formula; space group; case; functional; remark; result; experiment
KNa5Nb2O8; P-4; -; r²SCAN; -; volume per atom 17 Å³/atom; -
CdP2O6; P-31m; -; PBEsol; -; "second-order elastic constant C33 220.7 GPa; second-order elastic constant C44 51.59 GPa; Poisson's ratio (Voigt–Reuss–Hill average) 0.286; polycrystalline longitudinal sound velocity 7.655 km/s; transverse wave speed cT in a polycrystalline solid 4.193 km/s; θD from elastic constants 651.2 K"; -
rock-salt TiN; -; ε_[001] = +2.4%, uniaxial; r²SCAN; -; "e-ph resistivity at 300 K (I ∥ ab) 17.08 μΩ-cm; phonon-induced electrical resistivity in the c direction at 300 K 25.63 μΩ-cm; electron-phonon mass enhancement parameter λ 0.853; electron mean free path λ (300 K) 3.313 nm"; "unstrained TiN (Fm-3m): resistivity = 25 μΩ cm (bulk); unstrained TiN (face-centred cubic, Fm-3m): resistivity = 21.7 μΩ cm"
SrCu4P2; R-3m; -; r²SCAN; -; "spin polarization P of the electric current (P < 0 for minority spin) 0.0 %; minimum plasma frequency over all directions 2.59 eV; intraband plasma frequency maximised over crystal directions 3.04 eV; resistivity × mean free path (ρλ) 29.9 10⁻¹⁶ Ω m²; (ρλ)_min (best transport axis) 26.7 10⁻¹⁶ Ω m²; resistivity times electron mean free path along the axis where the product is largest 39.0 10⁻¹⁶ Ω m²"; -
TaRe2P2; P63/mmc; -; PBE; -; ΔEf -0.4 eV atom⁻¹; -
HfZr3N4; P-6m2, no. 187; -; PBEsol; -; "electronic density of states near the Fermi level (within about 0.2 eV) 0.281 states/eV per atom; Hill shear modulus 164.7 GPa; VRH-averaged elastic modulus E 410.1 GPa; second-order elastic constant C11 516.0 GPa; second-order elastic constant C12 147.8 GPa; second-order elastic constant C13 134.7 GPa"; -
TlBiF4; P4/mmm, no. 123; -; r²SCAN; -; "calculated density 7.70 g/cc; cohesive energy 3.67 eV atom⁻¹"; -
WMo3; P4/mmm; -; PBEsol; -; "average vF 4.876 10⁵ m/s; Hill shear modulus 132.9 GPa; VRH-averaged elastic modulus E 346.2 GPa; second-order elastic constant C11 507.4 GPa; second-order elastic constant C12 185.3 GPa; second-order elastic constant C13 184.6 GPa"; -
BeInGaSe4; I-4, no. 82; -; r²SCAN; -; magnetization M 0.0 μB per atom; -
Y2CI2; P-3m1; -; HSE06+D3; -; calculated bandgap energy 1.0 eV; -
VO(OH); Pc, no. 7; -; r2SCANh; -; "calculated min. direct gap 1.74 eV; calculated density 4.24 g/cc"; VO(OH) (montroseite, Pnma): density = 4 g/cm³
Li2CaP2; I4/mmm, no. 139; -; r²SCAN; -; ΔEf -1.0 eV atom⁻¹; -
Cu4SnS4; I-42m, no. 121; -; r2SCAN+rVV10; -; "calculated density 5.09 g/cc; cohesive energy 3.74 eV atom⁻¹; DOS at EF 0.124 per eV per atom"; Cu4SnS4 (β, orthorhombic, Pnma): density = 4.972 g/cm³ (298 K, from X-rays)
BeCO3; Pma2, no. 28; -; r²SCAN; -; volume per atom 10 Å³/atom; -
IrSn; P213; -; r²SCAN; -; ΔEf -0.1 eV atom⁻¹; -
PbHgO2; R-3m, no. 166; -; r²SCAN; without LO-TO splitting; highest phonon wavenumber at q = 0 (without LO–TO splitting) 630 1/cm; -